First-principles data

compound	symmetry	system	method	result
CdZnTe2	I-42d, No. 122	(110) surface plane, Te termination above CdZn	r2SCAN+rVV10	direction-averaged surface stress (tensile positive) 0.3 N/m
LaGd2Ni9	R-3m	-	r2SCAN meta-GGA	net spin moment 1.1 μ_B/atom
In4P3Sb	R3m, No. 160	-	PET-OMat-S (machine-learned potential)	G_VRH 19.55 GPa; VRH Young's modulus 51.84 GPa; c11 84.12 GPa; c12 32.26 GPa; c13 29.41 GPa; c33 96.29 GPa
Ir2CoAl4	P4/mmm, No. 123	-	DFT (PBEsol)	c13 151.9 GPa; c33 249.8 GPa; c44 83.58 GPa; largest single-site spin moment (m_max) 0.437 μB; polycrystalline Poisson's ratio ν (Hill average) 0.335; longitudinal acoustic velocity (polycrystalline average) 5.398 km/s